First-principles data

crystal; symmetry; case; theory; remark; result
Rh4VMg3; R-3m; -; SevenNet-0 (machine-learned potential); without LO-TO splitting; top zone-centre optical mode 297 cm-1
SnRh2Ba; P63/mmc; -; r2SCAN; -; avg. Im ε_inter for λ from 800 to 2500 nm 25
PtOsCaSi2; I-4m2; -; MACE-MPA-0 (machine-learned potential); -; bulk modulus B_0 137 GPa
Ba4TiSb4; P42/nmc; interstitial Ti, in the growth that favours it most; r2SCAN+rVV10 with HSE06 band edges; -; "defect formation energy at the valence band maximum (q = +4) 0.74 eV; defect formation energy at the valence band maximum (q = +3) 0.35 eV; defect formation energy at the valence band maximum (q = +2) 0.37 eV; defect formation energy at the valence band maximum (q = +1) 1.12 eV; defect formation energy at the valence band maximum (q = 0) 2.12 eV; defect formation energy at the valence band maximum (q = -1) 3.32 eV"
CuPt2Rh; I4/mmm; -; r2SCAN; -; "Bader volume averaged over Rh sites 13.8 Å3; Bader volume averaged over Pt sites 16.1 Å3; Bader volume averaged over Cu sites 10.0 Å3"
BaZnGa; P-6m2; -; r2SCAN; -; ΔE_f -0.37 eV per atom
SnIn2Pt2RhY3; Amm2; -; r2SCAN; -; "5s orbital population per In atom (occupied states) 1.1; occupied In 5s band center relative to the Fermi level -5.93 eV; 5p orbital population per In atom (occupied states) 2.2; occupied In 5p band center relative to the Fermi level -2.54 eV; 5s orbital population per Sn atom (occupied states) 1.3; occupied Sn 5s band center relative to the Fermi level -7.89 eV"
Nb2SiC; P63/mmc; -; r2SCAN; -; "orbital-resolved DOS at E_F for Nb 4d (eV⁻¹ per Nb atom) 0.42; orbital-resolved DOS at E_F for Si 3p (eV⁻¹ per Si atom) 0.21; orbital-resolved DOS at E_F for C 2p (eV⁻¹ per C atom) 0.087"
C4H7NO5; P212121; -; r2SCAN+rVV10; -; "energy above the hull (EAH) 144 meV per atom; cohesive energy per atom 4.63 eV per atom; density ρ 1.83 g/cm^3"
Al3Sc; I4/mmm; -; r2SCAN; -; "ρ(300 K) for 8 nm × 8 nm wire (r2SCAN, SOC-corrected where applicable) 27.0 μΩ·cm; Drude relaxation time at 300 K (r2SCAN, with any spin-orbit correction) 15.0 fs; phonon-limited resistivity at 77 K from the Ziman formula (r2SCAN, including any spin-orbit correction) 1.18 μΩ·cm; ħω_p (r2SCAN, incl. any SOC correction) 4.99 eV; phonon-limited TCR at 300 K (r2SCAN, including any SOC correction) 0.399 % per K; r2SCAN electrical resistivity anisotropy ratio (max/min, including any SOC correction) 1.17"
TaNiRhIr; Pmmm; -; r2SCAN; -; "5d orbital population per Ir atom (occupied states) 8.0; occupied Ir 5d band center relative to the Fermi level -3.51 eV"
CrNa2KO4; I222; -; r2SCAN+U; -; "energy above the hull (EAH) 2 meV per atom; density ρ 2.83 g/cm^3"
Ni2TiMg3; Fd-3m; -; r2SCAN; -; "Ti quadrupolar coupling constant C_Q (absolute value) 27.4 MHz; max. NQR freq. (Ti) 5.88 MHz; electric field gradient (EFG) V_zz at nickel nuclei -3.30 ×10²¹ V/m²; EFG asymmetry parameter η at the Ni site 0.00; Ni quadrupolar coupling constant C_Q (absolute value) 12.9 MHz; max. NQR freq. (Ni) 6.46 MHz"
Al3Ru2Rh; P4/mmm; -; PBEsol; -; "electronic DOS in a window of about ±0.2 eV centered on the Fermi energy 0.608 states/eV per atom; direction-averaged Drude plasma frequency 6.303 eV; basal-plane Drude plasma energy ħω_p 6.588 eV; intraband plasma energy for polarisation parallel to the c axis 5.689 eV; orientation-averaged ρλ product 7.999 10⁻¹⁶ Ω m²; product of resistivity and electron mean free path in the ab plane 7.247 10⁻¹⁶ Ω m²"
BeZn3O4; I-42m; -; r2SCAN; -; "hole eff. mass (ab plane) 1.7 m₀; c-axis hole mass m_h,c 1.6 m₀"
WPt6Ni; P4/mmm; Al substituting for Pt (next to 8 Pt and 4 W), 1 in 24; PBEsol; -; "electronic DOS in a window of about ±0.4 eV centered on the Fermi energy 1.026 states/eV per atom; spin polarization P close to the Fermi level -15.09 %; total spin magnetic moment of the cell 2.472 Bohr magnetons; highest spin moment of any atom 0.412 Bohr magnetons"